Computed values

WH (P63/mmc) | r²SCAN | volume per atom: 8.8 Å^3/atom